Crystal & System & Method & Remark & Result \\
\hline
ZrB2(0001)/GaN(0001) interface with Te substituted for N & areal density 0.71 × 10¹⁴ cm⁻² & r²SCAN & the reference site may not be converged; an idealized interface; this method failed its lab check on Si and Ge & interface segregation energy with respect to a bulk-like site in GaN -2.11 eV \\
As substituting for Ge or Si at the SiO2/Si0.75Ge0.25(001) interface & areal density 0.83 × 10¹⁴ cm⁻² & r²SCAN & a nearly equal site gives another shift; an idealized interface; this method failed its lab check & interface segregation energy with respect to a bulk-like site in Si0.75Ge0.25 -0.02 eV \\
In in place of Si at the interface of Y3Si5(0001) on Si(111) & 1.3×10¹⁴ per cm² & HSE06 & a nearly equal site gives another shift; the reference site may not be converged; an idealized interface; the same calculation in r2SCAN failed its lab check & segregation energy from bulk Si -1.14 eV; interface segregation energy with respect to a bulk-like site in Y3Si5 0.07 eV; ΔE for impurity transfer (bulk Si → bulk Y3Si5) -1.21 eV \\
substitutional Tl on Ge or Si sites at the Si/Si0.75Ge0.25(001) heterointerface & areal density 1.66 × 10¹⁴ cm⁻² & HSE06 & the alloy is an ordered stand-in & interface segregation energy with respect to a bulk-like site in Si0.75Ge0.25 -0.03 eV; segregation energy from bulk Si -0.19 eV; energy to move the impurity from the Si0.75Ge0.25 interior to the silicon interior 0.16 eV \\
Co in place of W at the interface of WSi2(110) on Si(001) & 1.12×10¹⁴ per cm² & r²SCAN & another sort of site lies lower; an idealized interface; this method failed its lab check & interface segregation energy with respect to a bulk-like site in WSi2 -1.41 eV; Δφ_Bn, doped minus clean interface 0.02 eV \\
GaP/Si(001) heterojunction with Sb replacing an interfacial Si atom & areal density 1.69 × 10¹⁴ cm⁻² & r²SCAN & - & segregation energy from bulk Si 0.03 eV \\
substitutional Bi on Ge or Si sites at the Ge/Si0.25Ge0.75(001) interface & areal density 0.79 × 10¹⁴ cm⁻² & r²SCAN & the alloy is an ordered stand-in & interface segregation energy with respect to a bulk-like site in Si0.25Ge0.75 -0.02 eV; segregation energy from bulk Ge 0.01 eV \\
substitutional Se on the As site at the Al0.25Ga0.75As/GaAs(001) interface & areal density 1.56 × 10¹⁴ cm⁻² & HSE06 & - & interface segregation energy with respect to a bulk-like site in GaAs -0.04 eV; interface segregation energy with respect to a bulk-like site in Al0.25Ga0.75As 0.01 eV; impurity energy difference (Al0.25Ga0.75As bulk minus GaAs bulk) -0.04 eV \\
Fe substituting for Ga or In at the In0.5Ga0.5P/GaAs(001) interface & areal density 1.56 × 10¹⁴ cm⁻² & r²SCAN & - & interface segregation energy with respect to a bulk-like site in GaAs -0.16 eV; interface segregation energy with respect to a bulk-like site in In0.5Ga0.5P 0.02 eV; impurity energy difference (In0.5Ga0.5P bulk minus GaAs bulk) -0.18 eV; change in the band discontinuities ΔE_v and ΔE_c (In0.5Ga0.5P minus GaAs) 0.04 eV \\
TiSi(001)/Si(111) contact with N dopant atoms on interfacial Si sites & areal density 1.95 × 10¹⁴ cm⁻² & r²SCAN & another sort of site lies lower; the contact is strongly strained; a lone dopant may differ; an idealized interface; this method failed its lab check & segregation energy from bulk Si -1.81 eV; interface segregation energy with respect to a bulk-like site in TiSi -1.20 eV; ΔE for impurity transfer (bulk Si → bulk TiSi) -0.61 eV \\
TiGe2(010)/Ge(001) contact with B dopant atoms on interfacial Ge sites & areal density 1.24 × 10¹⁴ cm⁻² & HSE06 & another sort of site lies lower; the contact is strongly strained; an idealized interface; the same calculation in r2SCAN failed its lab check & segregation energy from bulk Ge -1.00 eV; interface segregation energy with respect to a bulk-like site in TiGe2 -1.89 eV; ΔE for impurity transfer (bulk Ge → bulk TiGe2) 0.89 eV \\
As in place of Ge or Si at the interface of Si0.75Ge0.25 on Si(001) & 1.69×10¹⁴ per cm² & r²SCAN & the alloy is an ordered stand-in & segregation energy from bulk Si -0.01 eV; interface segregation energy with respect to a bulk-like site in Si0.75Ge0.25 0.01 eV; ΔE for impurity transfer (bulk Si → bulk Si0.75Ge0.25) -0.02 eV \\
Pt in place of Sc at the interface of ScSi(010) on Si(001) & 1.69×10¹⁴ per cm² & r²SCAN & another sort of site lies lower; an idealized interface; this method failed its lab check & interface segregation energy with respect to a bulk-like site in ScSi -0.81 eV \\
ErAs(001)//GaAs(001) interface (As-terminated), Si_Ga substitutional & areal density 1.56 × 10¹⁴ cm⁻² & r²SCAN & a nearly equal site gives another shift; the reference site may not be converged; a lone dopant may differ; an idealized interface; this method failed its lab check on Si and Ge & interface segregation energy with respect to a bulk-like site in GaAs -1.03 eV \\
Si0.75Ge0.25/Si(001) heterostructure with an interfacial Ge or Si atom replaced by Bi & areal density 1.69 × 10¹⁴ cm⁻² & HSE06 & the alloy is an ordered stand-in & segregation energy from bulk Si -0.04 eV; interface segregation energy with respect to a bulk-like site in Si0.75Ge0.25 0.00 eV; ΔE for impurity transfer (bulk Si → bulk Si0.75Ge0.25) -0.04 eV \\
interfacial W_Mo in MoSi2(110)/Si(001) & areal density 0.56 × 10¹⁴ cm⁻² & r²SCAN & an idealized interface; this method failed its lab check & interface segregation energy with respect to a bulk-like site in MoSi2 -0.03 eV; Δφ_Bn, doped minus clean interface 0.00 eV \\